Simulation summary

DFT (r2SCAN) predicts that Ca5Ge2N6 (C2/c) has a formation enthalpy of -0.9 eV per atom.
DFT (r2SCAN) predicts that the (011) surface of Ga2SnO4 (Ama2) (remark: may be polar) has a γ$_{surf}$ of 1.1 J/m2.
r²SCAN+U predicts that rhombohedral indium niobium vanadium chloride (In$_{2}$Nb$_{6}$VCl$_{18}$) (R$\bar{3}$, rhombohedral) has a shortest Nb–Cl bond length of 2.45 Å, a shortest V–Cl bond length of 2.56 Å and a shortest In–Cl bond length of 3.42 Å.
r²SCAN+SOC gives electrons as charge carriers in cubic NaPF$_{6}$ (Fm$\bar{3}$m, cubic) a Seebeck coefficient S at room temperature and doping concentration 1e+18 cm⁻³ of -438 μV/K, a Seebeck coefficient S at room temperature and doping concentration 1e+19 cm⁻³ of -245 μV/K and a Seebeck coefficient S at room temperature and doping concentration 1e+20 cm⁻³ of -86 μV/K.
r²SCAN+rVV10 gives CuSbS3 (R-3) an average QTAIM charge of Cu of 0.55 e, an average QTAIM charge of Sb of 1.66 e and an average QTAIM charge of S of -0.74 e.
DFT (PBEsol) predicts that ZnSbAs (P3m1) (-3% biaxial strain in the (0001) plane) has a N(E) within ~0.2 eV of E$_{F}$ of 0.354 states/eV per atom, a Fermi velocity averaged over the Fermi surface of 9.973 10⁵ m/s, a strain energy per atom of 12.31 meV per atom and an average in-plane normal stress (+ tensile, − compressive) of -3.130 GPa.
DFT (r2SCAN) predicts that tetragonal Sc-Ir-Ga compound ScIr$_{2}$Ga$_{2}$ (P4/mbm, tetragonal) has a Sc 3d PDOS at E$_{F}$ (states/eV/Sc atom) of 0.74, an Ir 5d PDOS at E$_{F}$ (states/eV/Ir atom) of 0.33, a Ga 4s PDOS at E$_{F}$ (states/eV/Ga atom) of 0.017 and a Ga 4p PDOS at E$_{F}$ (states/eV/Ga atom) of 0.19.
DFT (PBEsol) predicts that cubic strontium calcium scandium oxide (SrCaSc$_{4}$O$_{8}$) (F$\bar{4}$3m, cubic) ((110)-plane biaxial strain: +2.25%) (remark: without LO-TO splitting) has a maximum zone-center phonon frequency (no LO-TO splitting) of 617 1/cm.
HSE06, corrected for spin-orbit coupling gives AgI (F-43m) a theoretical bandgap energy of 2.2 eV. In experiments on it, the band gap is 2.8 eV (zincblende).
r²SCAN+rVV10 predicts that HgIn2SnP4 (I-42m) has a theoretical bandgap energy of 0.5 eV.
DFT (PBEsol) gives orthorhombic Ti-Mo compound Ti$_{5}$Mo$_{3}$ (Pmm2, orthorhombic) (remark: without LO-TO splitting) a maximum zone-center phonon frequency (no LO-TO splitting) of 267 1/cm.
DFT (r2SCAN) predicts that orthorhombic barium gallium fluoride (BaGaF$_{5}$) (P2$_{1}$2$_{1}$2$_{1}$, orthorhombic) has a modulus of rigidity of 26 GPa and a Young's modulus E of 66 GPa.
r²SCAN+U predicts that PbNiPdO4 (Imma) has a Pb 6s electron count per atom (filled states) of 1.7, a lead 6s band centre (filled states only, valence band top at zero) of -6.48 eV, a Pb 6p electron count per atom (filled states) of 1.0, a lead 6p band centre (filled states only, valence band top at zero) of -4.22 eV, a Ni 3d electron count per atom (filled states) of 8.2 and a nickel 3d band centre (filled states only, valence band top at zero) of -3.76 eV.
r²SCAN+D3(BJ) gives trigonal Ti$_{3}$S$_{2}$Se$_{2}$Te$_{2}$ (P3m1, trigonal) a formation enthalpy of -1.2 eV per atom.
rev-vdW-DF2 predicts that hexagonal Sc$_{5}$C$_{3}$N (P6$_{3}$mc, hexagonal) (strained +1.5% in shear between [0001] and [1$\bar{1}$00]) (remark: doubtful: the gap is so narrow that the bands may be crossed or inverted) has a theoretical E$_{g}$ (direct) of 0.054 eV.
DFT (PBEsol) predicts that Sc2Al6AsP3 (Amm2) (remark: doubtful: it relaxed to a cell whose proportions differ from the given one's by over 8%) has a N(E) within ~0.4 eV of E$_{F}$ of 0.412 states/eV per atom.